ZrFe4Co (R3m, no. 160)
functional: DFT-PBEsol
unit cell volume (hexagonal axes): 226.9 Å³
number of formula units Z: 3

TbPdAl5 (P4/mmm, no. 123)
functional: LDA+U
unit cell volume (Z = 1): 123.1 Å³

cubic CoPb2TeO6
functional: DFT-PBE
remark: not the ground state
unit cell volume: 527.1 Å³
number of atoms in the cell: 40

Sn2SbAs (R-3m)
functional: r²SCAN+rVV10
unit cell volume (hexagonal axes, 12 atoms): 311.0 Å³

NaBrF (I4/mmm, no. 139)
functional: DFT (LDA)
unit cell volume (Z = 4): 214.2 Å³

SnMoN2 (Pmn21)
functional: r²SCAN+rVV10
unit cell volume: 111.8 Å³
number of formula units Z: 2

Ga7P4As3 (R3m, no. 160)
functional: DFT-r2SCAN
unit cell volume (hexagonal axes, 42 atoms): 894.1 Å³

Ni3ZnO7 (R-3, no. 148)
functional: DFT-r2SCAN
unit cell volume (hexagonal axes): 663.9 Å³
number of atoms in the cell: 66
volume per atom: 10.06 Å³